Simulation summary

Q: What does DFT-PBEsol give for In2Ga2AlSb5 (I-4m2)?
A: The unit cell volume is 620.1 Å³ and the number of formula units Z is 2.

Task: estimate the DFT-PBEsol result for YScTaNbO8 (P2).
Answer: unit cell volume (12 atoms) 143.6 Å³ and volume per atom 11.96 Å³

Task: estimate the DFT-PBEsol result for Au2BiNi3 (P-6m2).
Answer: unit cell volume 98.87 Å³, number of atoms in the cell 6 and volume per atom 16.48 Å³

Q: What does r²SCAN+rVV10 give for RbKIn2Te4 (I422)?
A: The unit cell volume is 559.4 Å³, the number of formula units Z is 2 and the volume per atom is 34.96 Å³.

Q: What does GFN1-xTB (tight binding) give for O8Ti3Zr (C222)?
A: The unit cell volume (24 atoms) is 259.9 Å³.

Q: What does DFT-r2SCAN give for AlRuSe6Sr2 (Fm-3m)?
A: The unit cell volume (40 atoms) is 986.5 Å³.

Q: What does DFT-r2SCAN give for LiMg2Au (P63/mmc)?
A: The unit cell volume is 151.9 Å³, the number of atoms in the cell is 8 and the volume per atom is 18.99 Å³.

Task: estimate the r²SCAN+U result for Mg2MnVO6 (P1).
Answer: unit cell volume (Z = 1) 99.50 Å³ and volume per atom 9.950 Å³

Task: estimate the rVV10 result for Ge3Te4 (R-3m).
Answer: unit cell volume (hexagonal axes, Z = 3) 615.1 Å³ and volume per atom 29.29 Å³

Task: estimate the DFT-HSE06 result for Pt8Zr (I4/mmm).
Answer: unit cell volume (18 atoms) 280.2 Å³

Task: estimate the vdW-DF-cx result for Na4SSe5 (Cm).
Answer: unit cell volume 477.4 Å³, number of atoms in the cell 20 and volume per atom 23.87 Å³

Task: estimate the DFT-PBEsol result for CMoSiTi (R3m).
Answer: unit cell volume (hexagonal axes, Z = 3) 153.3 Å³

Q: What does DFT-r2SCAN give for O8SrTe3 (P42/m)?
A: The unit cell volume is 318.7 Å³ and the number of formula units Z is 2.

Task: estimate the DFT-r2SCAN result for ScPtSn (P-62c).
Answer: unit cell volume (18 atoms) 350.1 Å³ and volume per atom 19.45 Å³

Q: What does DFT-r2SCAN give for NiS8V4 (C2/m)?
A: The unit cell volume (26 atoms) is 440.7 Å³ and the volume per atom is 16.95 Å³.

Task: estimate the SevenNet-0 (machine-learned potential) result for stishovite (O2Si) (P42/mnm).
Answer: unit cell volume (Z = 2) 48.20 Å³ and volume per atom 8.034 Å³

Q: What does DFT-PBEsol give for FeMnVZn (F-43m) (remark: doubtful)?
A: The unit cell volume (16 atoms) is 185.2 Å³.

Q: What does DFT-r2SCAN give for Cu3SiTi2 (P63/mmc)?
A: The unit cell volume (12 atoms) is 159.1 Å³.

Task: estimate the PET-OMAD-S (machine-learned potential) result for Al3Cu (P4/mmm).
Answer: unit cell volume 58.36 Å³ and number of formula units Z 1

Q: What does r²SCAN+U give for YCrO3 (R3c)?
A: The unit cell volume (hexagonal axes, Z = 6) is 333.3 Å³ and the volume per atom is 11.11 Å³.

Q: What does DFT-r2SCAN give for Ga7AlP4Sb4 (R3m)?
A: The unit cell volume (hexagonal axes) is 1176 Å³ and the number of atoms in the cell is 48.

Q: What does SevenNet-0 (machine-learned potential) give for Al3NiPtRh (P4mm)?
A: The unit cell volume is 81.09 Å³, the number of atoms in the cell is 6 and the volume per atom is 13.52 Å³.

Task: estimate the DFT-r2SCAN result for Pt8Ir2Te3Se17 (Pm).
Answer: unit cell volume 707.7 Å³ and number of atoms in the cell 30

Q: What does DFT-r2SCAN give for BeGe2PSb3Zn (P1)?
A: The unit cell volume (Z = 1) is 196.7 Å³ and the volume per atom is 24.59 Å³.

Q: What does DFT-r2SCAN give for Co4HfMo (F-43m)?
A: The unit cell volume is 314.4 Å³, the number of atoms in the cell is 24 and the volume per atom is 13.10 Å³.

Task: estimate the DFT-r2SCAN result for NaAgS (P4/nmm).
Answer: unit cell volume 118.0 Å³ and number of atoms in the cell 6

Q: What does DFT-r2SCAN give for BiGdPd5Pt (P4/mmm)?
A: The unit cell volume (Z = 1) is 138.8 Å³.

Task: estimate the PET-OMat-S (machine-learned potential) result for Al2AsGaN2 (Imm2).
Answer: unit cell volume 169.0 Å³ and number of atoms in the cell 12

Q: What does SevenNet-l3i5 (machine-learned potential) give for TaNbC (P-1)?
A: The unit cell volume (Z = 2) is 85.01 Å³.

Task: estimate the PET-OMat-S (machine-learned potential) result for Y4Fe4InGa (C2/m).
Answer: unit cell volume 406.1 Å³, number of formula units Z 2 and volume per atom 20.30 Å³

Task: estimate the DFT-PBEsol result for S2SnTl2 (Fddd).
Answer: unit cell volume 2226 Å³, number of formula units Z 16 and volume per atom 27.82 Å³

Task: estimate the DFT-PBEsol result for AlIrSc (P-62m).
Answer: unit cell volume 151.5 Å³, number of formula units Z 3 and volume per atom 16.83 Å³